DFT results

Within GW (G0W0@HSE06), a neutral Mn-on-Sr antisite (Mn_Sr) in SrB2MnO6 in R-3 (supercell size: 40 atoms) is found to have a theoretical largest spacing between adjacent energy levels near the Fermi level of 4.053 eV and a theoretical HOMO-LUMO gap of 4.053 eV.

Within r2SCAN+U, Ba3Hf2MoO9 in C2/m is found to have a conduction-band effective mass along b of 0.51 m_0 and an electron m* at 20° relative to [101] of 0.65 m_0.

body-centered cubic Mo (110)/full-Heusler Co2MnAl (110) was studied in r2SCAN+rVV10, where its work of separation equals 5.05 J/m², its shortest distance across the interface equals 2.45 angstrom and its CPD equals -0.30 eV.

Within r²SCAN, YMg2Ni2 intermetallic in I4/mmm is found to have an yttrium electric field gradient (V_zz) of 7.36 ×10²¹ V/m², an Y quadrupolar asymmetry parameter η_Q of 0.00, a magnesium electric field gradient (V_zz) of -0.32 ×10²¹ V/m², a Mg quadrupolar asymmetry parameter η_Q of 0.00, a magnitude of C_Q(Mg) of 1.55 MHz and a highest ν_NQR(Mg) of 0.465 MHz.

Within r²SCAN, ZnPdPt2O6 in Cmmm is found to have a hole effective mass along [001] of 0.50 m_0, a b-axis hole mass m_h,b of 11 m_0 and an a-axis hole mass m_h,a of 12 m_0.

Within r²SCAN, TiWC2 (titanium tungsten carbide) in R3m is found to have an enthalpy of formation of -0.63 eV atom⁻¹.

Y3AlVS7 in P63 was studied in r2SCAN with spin–orbit coupling, where its orbital moment of V for c-axis magnetisation equals -0.020 μ_B and its μ_orb of V (spins ∥ a) equals -0.020 μ_B.

Rb2PdCl3I in Amm2 was studied in r2SCAN-L, where its m_e* equals 1.05 m_0.

Within vdW-DF3-opt2, TiCrC2 (titanium chromium carbide) in R3m (remark: without LO-TO splitting) is found to have a maximum zone-center phonon frequency (no LO-TO splitting) of 720 cm⁻¹.

The 119Sn Mössbauer spectrum of Ba2Au3Sn5 in C2/c was studied in r²SCAN, where its average isomer shift relative to CaSnO3 or SnO2 equals 2.19 mm/s.

Within r²SCAN, Ba2Mg4ZnIn3 intermetallic in P-4m2 is found to have an average volume per atom of 29.2 A^3/atom.

Within r²SCAN, Cu4(PO4)3 in C2/c is found to have a Cu 3d projected DOS at the Fermi level (states/eV per Cu atom) of 0.67, a P 3p projected DOS at the Fermi level (states/eV per P atom) of 0.010 and an O 2p projected DOS at the Fermi level (states/eV per O atom) of 0.14.